Simulation summary

At the r²SCAN+SOC level, electrons as charge carriers in InAs₃O₉ (Cc) shows a Seebeck coefficient at 900 K (doping 1e+18 per cm³) of -542 μV/K, a Seebeck coefficient at 900 K (doping 1e+19 per cm³) of -346 μV/K and a Seebeck coefficient at 900 K (doping 1e+20 per cm³) of -163 μV/K. At the r²SCAN+SOC level, holes in Ca3PN (Pm-3m) shows a Seebeck coefficient at 900 K (doping 1e+18 per cm³) of 617 μV/K, a Seebeck coefficient at 900 K (doping 1e+19 per cm³) of 428 μV/K, a Seebeck coefficient at 900 K (doping 1e+20 per cm³) of 237 μV/K and a Seebeck coefficient at 900 K (doping 1e+21 per cm³) of 91 μV/K. According to r²SCAN+SOC, electrons as charge carriers in Ga₂ZnGeN₄ (I4̄2m) has a Seebeck coefficient at 900 K (doping 1e+18 per cm³) of -423 μV/K, a Seebeck coefficient at 900 K (doping 1e+19 per cm³) of -232 μV/K and a Seebeck coefficient at 900 K (doping 1e+20 per cm³) of -85 μV/K. At the r²SCAN+SOC level, holes in the valence band of LiAsF₆·3H₂O (P6₃mc) shows a Seebeck coefficient at 900 K (doping 1e+18 per cm³) of 795 μV/K, a Seebeck coefficient at 900 K (doping 1e+19 per cm³) of 597 μV/K, a Seebeck coefficient at 900 K (doping 1e+20 per cm³) of 399 μV/K and a Seebeck coefficient at 900 K (doping 1e+21 per cm³) of 204 μV/K. According to HSE06+SOC, electrons as charge carriers in indium niobate (Pnc2) has a Seebeck coefficient at 900 K (doping 1e+18 per cm³) of -833 μV/K, a Seebeck coefficient at 900 K (doping 1e+19 per cm³) of -634 μV/K, a Seebeck coefficient at 900 K (doping 1e+20 per cm³) of -436 μV/K and a Seebeck coefficient at 900 K (doping 1e+21 per cm³) of -237 μV/K. According to HSE06+SOC, holes in RbLiCrO4 (P31c) has a Seebeck coefficient at 900 K (doping 1e+18 per cm³) of 847 μV/K, a Seebeck coefficient at 900 K (doping 1e+19 per cm³) of 649 μV/K, a Seebeck coefficient at 900 K (doping 1e+20 per cm³) of 450 μV/K and a Seebeck coefficient at 900 K (doping 1e+21 per cm³) of 251 μV/K. At the HSE06+SOC level, holes in the valence band of Ga₅Ca₃ (Cmcm) shows a Seebeck coefficient at 900 K (doping 1e+18 per cm³) of 18 μV/K, a Seebeck coefficient at 900 K (doping 1e+19 per cm³) of 18 μV/K, a Seebeck coefficient at 900 K (doping 1e+20 per cm³) of 18 μV/K and a Seebeck coefficient at 900 K (doping 1e+21 per cm³) of 14 μV/K. At the r²SCAN+SOC level, electrons in Sn3TeS8 (R-3m) (remark: The undoped crystal's own electrons and holes change the coefficient by 10 μV/K or more up to 10¹⁸ per cm³ at 600 K and up to 10¹⁹ at 900 K, and the second set's often at heavier doping and lower temperature too. Those values hang on the gap, and on giving electrons and holes the same relaxation time. r2SCAN usually makes a gap too narrow. HSE06 gives these bands a gap of 0.96 eV) shows a Seebeck coefficient at 900 K (doping 1e+18 per cm³) of -138 μV/K, a Seebeck coefficient at 900 K (doping 1e+19 per cm³) of -272 μV/K, a Seebeck coefficient at 900 K (doping 1e+20 per cm³) of -207 μV/K and a Seebeck coefficient at 900 K (doping 1e+21 per cm³) of -74 μV/K. At the r²SCAN+SOC level, electrons as charge carriers in Ca₄SbPO (I4mm) shows a Seebeck coefficient at 900 K (doping 1e+18 per cm³) of -521 μV/K, a Seebeck coefficient at 900 K (doping 1e+19 per cm³) of -326 μV/K, a Seebeck coefficient at 900 K (doping 1e+20 per cm³) of -154 μV/K and a Seebeck coefficient at 900 K (doping 1e+21 per cm³) of -74 μV/K. According to HSE06+SOC, electrons as charge carriers in pyrite-type MgSe₂ (Pa3̄) has a Seebeck coefficient at 900 K (doping 1e+18 per cm³) of -760 μV/K, a Seebeck coefficient at 900 K (doping 1e+19 per cm³) of -561 μV/K, a Seebeck coefficient at 900 K (doping 1e+20 per cm³) of -364 μV/K and a Seebeck coefficient at 900 K (doping 1e+21 per cm³) of -174 μV/K. According to r²SCAN+SOC, holes in ScAlF6 (Fm-3m) has a Seebeck coefficient at 900 K (doping 1e+18 per cm³) of 896 μV/K, a Seebeck coefficient at 900 K (doping 1e+19 per cm³) of 698 μV/K, a Seebeck coefficient at 900 K (doping 1e+20 per cm³) of 499 μV/K and a Seebeck coefficient at 900 K (doping 1e+21 per cm³) of 300 μV/K. According to HSE06+SOC, electrons as charge carriers in Sn₂Ba₃O₇ (I4/mmm) has a Seebeck coefficient at 900 K (doping 1e+18 per cm³) of -518 μV/K, a Seebeck coefficient at 900 K (doping 1e+19 per cm³) of -322 μV/K and a Seebeck coefficient at 900 K (doping 1e+20 per cm³) of -145 μV/K. At the HSE06+SOC level, holes in HgCdTeSe (R3m) shows a Seebeck coefficient at 900 K (doping 1e+18 per cm³) of -53 μV/K, a Seebeck coefficient at 900 K (doping 1e+19 per cm³) of 132 μV/K, a Seebeck coefficient at 900 K (doping 1e+20 per cm³) of 164 μV/K and a Seebeck coefficient at 900 K (doping 1e+21 per cm³) of 63 μV/K. At the HSE06+SOC level, electrons as charge carriers in C₁₁H₈Cl₂N₂OZn (C2/c) (remark: The electrons are so heavy that they may hop rather than move in bands, which the calculation assumes) shows a Seebeck coefficient at 900 K (doping 1e+18 per cm³) of -743 μV/K, a Seebeck coefficient at 900 K (doping 1e+19 per cm³) of -545 μV/K, a Seebeck coefficient at 900 K (doping 1e+20 per cm³) of -346 μV/K and a Seebeck coefficient at 900 K (doping 1e+21 per cm³) of -142 μV/K. According to r²SCAN+SOC, electrons as charge carriers in Bi₂SeS₂ (Immm) (remark: The undoped crystal's own electrons and holes change the coefficient by 10 μV/K or more up to 10¹⁹ per cm³ at 600 K and up to 10¹⁹ at 900 K, and the second set's often at heavier doping and lower temperature too. Those values hang on the gap, and on giving electrons and holes the same relaxation time. r2SCAN usually makes a gap too narrow. HSE06 gives these bands a gap of 0.41 eV) has a Seebeck coefficient at 900 K (doping 1e+18 per cm³) of -81 μV/K, a Seebeck coefficient at 900 K (doping 1e+19 per cm³) of -165 μV/K, a Seebeck coefficient at 900 K (doping 1e+20 per cm³) of -201 μV/K and a Seebeck coefficient at 900 K (doping 1e+21 per cm³) of -80 μV/K. According to r²SCAN+SOC, electrons as charge carriers in AgErSi (P6̄2m) (remark: The undoped crystal's own electrons and holes change the coefficient by 10 μV/K or more up to 10²⁰ per cm³ at 300 K, up to 10²¹ at 600 K and up to 10²¹ at 900 K, and the second set's often at heavier doping and lower temperature too. Those values hang on the overlap, and on giving electrons and holes the same relaxation time. r2SCAN can close a real gap. In the DFT code and without spin-orbit coupling, HSE06 gives these bands no gap) has a Seebeck coefficient at 900 K (doping 1e+18 per cm³) of -7 μV/K, a Seebeck coefficient at 900 K (doping 1e+19 per cm³) of -7 μV/K, a Seebeck coefficient at 900 K (doping 1e+20 per cm³) of -12 μV/K and a Seebeck coefficient at 900 K (doping 1e+21 per cm³) of -34 μV/K. According to r²SCAN+SOC, holes in BaAu2SnSe3S (P1) (remark: The undoped crystal's own electrons and holes change the coefficient by 10 μV/K or more up to 10¹⁸ per cm³ at 900 K, and the second set's often at heavier doping and lower temperature too. Those values hang on the gap, and on giving electrons and holes the same relaxation time. r2SCAN usually makes a gap too narrow. HSE06 gives these bands a gap of 1.29 eV) has a Seebeck coefficient at 900 K (doping 1e+18 per cm³) of 495 μV/K, a Seebeck coefficient at 900 K (doping 1e+19 per cm³) of 382 μV/K, a Seebeck coefficient at 900 K (doping 1e+20 per cm³) of 193 μV/K and a Seebeck coefficient at 900 K (doping 1e+21 per cm³) of 53 μV/K. At the r²SCAN+SOC level, holes in the valence band of ordered Hg₀.₅Zn₀.₅Te (I4̄2d) (remark: The undoped crystal's own electrons and holes change the coefficient by 10 μV/K or more up to 10¹⁸ per cm³ at 600 K and up to 10¹⁹ at 900 K, and the second set's often at heavier doping and lower temperature too. Those values, of which some even have their sign reversed, hang on the gap, and on giving electrons and holes the same relaxation time. r2SCAN usually makes a gap too narrow. HSE06 gives these bands a gap of 0.79 eV) shows a Seebeck coefficient at 900 K (doping 1e+18 per cm³) of -71 μV/K, a Seebeck coefficient at 900 K (doping 1e+19 per cm³) of 338 μV/K, a Seebeck coefficient at 900 K (doping 1e+20 per cm³) of 211 μV/K and a Seebeck coefficient at 900 K (doping 1e+21 per cm³) of 83 μV/K. According to r²SCAN+SOC, electrons as charge carriers in tantalum nickel sulfide (Cmcm) (remark: The undoped crystal's own electrons and holes change the coefficient by 10 μV/K or more up to 10²⁰ per cm³ at 300 K, up to 10²⁰ at 600 K and up to 10²¹ at 900 K, and the second set's often at heavier doping and lower temperature too. Those values hang on the gap, and on giving electrons and holes the same relaxation time. r2SCAN usually makes a gap too narrow. HSE06 gives these bands a gap of 0.46 eV) has a Seebeck coefficient at 900 K (doping 1e+18 per cm³) of -31 μV/K, a Seebeck coefficient at 900 K (doping 1e+19 per cm³) of -32 μV/K, a Seebeck coefficient at 900 K (doping 1e+20 per cm³) of -47 μV/K and a Seebeck coefficient at 900 K (doping 1e+21 per cm³) of -98 μV/K. At the HSE06+SOC level, holes in the valence band of monoclinic potassium hexachlorostannate shows a Seebeck coefficient at 900 K (doping 1e+18 per cm³) of 841 μV/K, a Seebeck coefficient at 900 K (doping 1e+19 per cm³) of 643 μV/K, a Seebeck coefficient at 900 K (doping 1e+20 per cm³) of 444 μV/K and a Seebeck coefficient at 900 K (doping 1e+21 per cm³) of 248 μV/K. At the r²SCAN+SOC level, holes in Ca3Ni7B2 (R-3m) (remark: The undoped crystal's own electrons and holes change the coefficient by 10 μV/K or more up to 10²¹ per cm³ at 300 K, up to 10²¹ at 600 K and up to 10²¹ at 900 K, and the second set's often at heavier doping and lower temperature too. Those values, of which some even have their sign reversed, hang on the overlap, and on giving electrons and holes the same relaxation time. r2SCAN can close a real gap. HSE06 gives these bands no gap) shows a Seebeck coefficient at 900 K (doping 1e+18 per cm³) of -20 μV/K, a Seebeck coefficient at 900 K (doping 1e+19 per cm³) of -20 μV/K, a Seebeck coefficient at 900 K (doping 1e+20 per cm³) of -19 μV/K and a Seebeck coefficient at 900 K (doping 1e+21 per cm³) of -7 μV/K. At the r²SCAN+SOC level, holes in the valence band of SnCuSm (P6₃mc) (remark: The undoped crystal's own electrons and holes change the coefficient by 10 μV/K or more up to 10²⁰ per cm³ at 300 K, up to 10²⁰ at 600 K and up to 10²¹ at 900 K, and the second set's often at heavier doping and lower temperature too. Those values, of which some even have their sign reversed, hang on the overlap, and on giving electrons and holes the same relaxation time. r2SCAN can close a real gap. In the DFT code and without spin-orbit coupling, HSE06 gives these bands no gap) shows a Seebeck coefficient at 900 K (doping 1e+18 per cm³) of -33 μV/K, a Seebeck coefficient at 900 K (doping 1e+19 per cm³) of -32 μV/K, a Seebeck coefficient at 900 K (doping 1e+20 per cm³) of -29 μV/K and a Seebeck coefficient at 900 K (doping 1e+21 per cm³) of 21 μV/K. At the HSE06+SOC level, electrons as charge carriers in Bi₃AsS₆ (Cmc2₁) shows a Seebeck coefficient at 900 K (doping 1e+18 per cm³) of -689 μV/K, a Seebeck coefficient at 900 K (doping 1e+19 per cm³) of -514 μV/K, a Seebeck coefficient at 900 K (doping 1e+20 per cm³) of -315 μV/K and a Seebeck coefficient at 900 K (doping 1e+21 per cm³) of -117 μV/K. According to HSE06+SOC, electrons in stibnite Sb2S3 (Pnma) has a Seebeck coefficient at 900 K (doping 1e+18 per cm³) of -640 μV/K, a Seebeck coefficient at 900 K (doping 1e+19 per cm³) of -442 μV/K, a Seebeck coefficient at 900 K (doping 1e+20 per cm³) of -246 μV/K and a Seebeck coefficient at 900 K (doping 1e+21 per cm³) of -71 μV/K.